r²SCAN gives Mg3Al (space group Pm-3m) a shear modulus of 28 GPa and a Young's modulus E of 71 GPa.
r²SCAN+U gives Cs2CrP3O10 (space group P21/c) a principal EFG component V_zz at the Cr site of -0.61 ×10²¹ V/m², a Cr-site field-gradient asymmetry parameter of 0.72, a magnitude of the Cr quadrupole coupling constant of 2.20 MHz and a position of the highest-frequency peak in the chromium NQR spectrum of 1.19 MHz.
r²SCAN gives TiNbFe2 (space group P4/mmm) a net spin moment of 0.34 μB per atom.
r²SCAN+rVV10 gives a Cmc2₁ WP₂ (010)/I-42m Cu₂CdSiTe₄ (001) stack (remark: this method failed a lab check: work of separation) a work of separation (WoS) of 0.572 J m⁻².